With r²SCAN+U, we obtain for VTi4O8 (P1, triclinic) a unit-cell volume (Z = 1) of 149.4 Å³. With CHGNet 0.3.0 (machine-learned potential), we obtain for CrYO3 (R-3c, rhombohedral) (remark: not the ground state) a unit-cell volume (hexagonal axes, 30 atoms) of 343.1 Å³. With PET-MAD-S 1.6 (machine-learned potential), we obtain for ThCr2Si2-type Ru2BaAs2 a unit-cell volume (Z = 2) of 214.8 Å³. With MACE-MPA-0 (machine-learned potential), we obtain for NiPd4Fe4 (I4/mmm, tetragonal) a unit-cell volume of 246.1 Å³, a number of atoms in the cell of 18 and a volume per atom of 13.67 Å³. Calculations on GaGd4SbS9 (Aea2, orthorhombic) with r²SCANh yield a unit-cell volume of 2707 Å³ and a number of atoms in the cell of 120. With PET-OMAD-S (machine-learned potential), we obtain for TaNa3Se4 (I-42m, tetragonal) a unit-cell volume (16 atoms) of 509.2 Å³. With PBEsol, we obtain for Ga3V2Si (Fdd2, orthorhombic) a unit-cell volume of 758.1 Å³ and a number of atoms in the cell of 48. Calculations on LiMnPO4 (Pnma) with r²SCAN+U yield a unit-cell volume (Z = 4) of 301.3 Å³ and a volume per atom of 10.76 Å³. With PBE, we obtain for SnGe3C4 (C2/m, monoclinic) a unit-cell volume of 438.6 Å³ and a number of formula units Z of 4. Calculations on PdCs3O2 (P42/mnm, tetragonal) with r²SCAN yield a unit-cell volume of 347.4 Å³, a number of formula units Z of 2 and a volume per atom of 28.95 Å³. With r²SCAN, we obtain for Al3Mg9Sr (C2/m, monoclinic) a unit-cell volume (26 atoms) of 587.6 Å³ and a volume per atom of 22.60 Å³. Calculations on ZnPbMg2Te4 (Pm, monoclinic) with r²SCAN yield a unit-cell volume (8 atoms) of 272.6 Å³. Calculations on Al2GaInP4 (Amm2, orthorhombic) with PBEsol yield a unit-cell volume (16 atoms) of 344.4 Å³. With PBEsol, we obtain for CuNiBC (Amm2, orthorhombic) a unit-cell volume of 66.55 Å³ and a number of formula units Z of 2. With r²SCAN, we obtain for In6Co3Te (I4/mmm, tetragonal) a unit-cell volume (40 atoms) of 798.8 Å³ and a volume per atom of 19.97 Å³. With r²SCAN+rVV10, we obtain for CaSrTl2Cl6 (R3, rhombohedral) a unit-cell volume (hexagonal axes, 30 atoms) of 928.8 Å³. With r²SCAN+rVV10, we obtain for In2TlKTeSe3 (P21, monoclinic) a unit-cell volume of 467.5 Å³ and a number of formula units Z of 2. With LDA, we obtain for SnGe2SeTe2 (P3m1) a unit-cell volume (6 atoms) of 155.4 Å³. With MACE-MPA-0 (machine-learned potential), we obtain for SrMgSi (Pnma) a unit-cell volume (12 atoms) of 304.3 Å³ and a volume per atom of 25.36 Å³. Calculations on SnTiZr (P4/nmm, tetragonal) with r²SCAN yield a unit-cell volume (Z = 2) of 126.7 Å³ and a volume per atom of 21.11 Å³. Calculations on Al2GaSbAs2 (Imm2, orthorhombic) with r²SCAN yield a unit-cell volume of 298.0 Å³ and a number of atoms in the cell of 12. With PBE, we obtain for β-HgS (F-43m) a unit-cell volume of 216.6 Å³, a number of formula units Z of 4 and a volume per atom of 27.07 Å³. With PBEsol, we obtain for LaSi3 (Pm-3m, cubic) a unit-cell volume of 76.47 Å³, a number of atoms in the cell of 4 and a volume per atom of 19.12 Å³. Calculations on AgCl (P63/mmc, hexagonal) with SevenNet-l3i5 (machine-learned potential) yield a unit-cell volume (Z = 2) of 104.9 Å³ and a volume per atom of 26.22 Å³. Calculations on zinc-blende InP with r²SCANh yield a unit-cell volume of 204.7 Å³, a number of atoms in the cell of 8 and a volume per atom of 25.59 Å³. With PBE+D3(BJ), we obtain for SbVTe4 (P63/mmc, hexagonal) a unit-cell volume (12 atoms) of 322.1 Å³ and a volume per atom of 26.84 Å³. With optPBE-vdW, we obtain for BiSbS2O6F2 (Pm, monoclinic) a unit-cell volume (12 atoms) of 207.9 Å³. Calculations on Ga2In2SeS3 (Pm, monoclinic) with r²SCAN yield a unit-cell volume of 234.8 Å³ and a number of formula units Z of 1. With r²SCAN+SOC, we obtain for InRu2Hf (Immm, orthorhombic) a unit-cell volume (Z = 2) of 132.4 Å³. Calculations on Pb2CaSrS4 (Imma, orthorhombic) with HSE06 yield a unit-cell volume (32 atoms) of 836.5 Å³. With r²SCAN, we obtain for Ru2CuAl3 (Cmmm) a unit-cell volume (12 atoms) of 157.3 Å³. With optPBE-vdW, we obtain for ZnPbTe2 (I-42d, tetragonal) a unit-cell volume (16 atoms) of 611.2 Å³ and a volume per atom of 38.20 Å³.